Computed values

We ran r2SCAN on the Fe-Ni-Pd compound FeNi6Pd in P4/mmm (remark: metallic, and in good metals electrons carry most of the heat) and found that its bulk-to-shear modulus ratio is 2.20, its longitudinal sound velocity is 5.95 km/s, its shear sound velocity is 3.16 km/s, its mean sound speed is 3.53 km/s, its characteristic Debye temperature Θ is 469 K and its minimum lattice thermal conductivity κ_min is 1.4 W/(m K).
When V11Co in Immm is calculated with r2SCAN (remark: metallic, and in good metals electrons carry most of the heat), the bulk-to-shear modulus ratio is 4.07, the longitudinal sound velocity is 6.14 km/s, the shear sound velocity is 2.64 km/s, the mean sound speed is 2.98 km/s, the characteristic Debye temperature Θ is 379 K and the minimum lattice thermal conductivity κ_min is 1.2 W/(m K).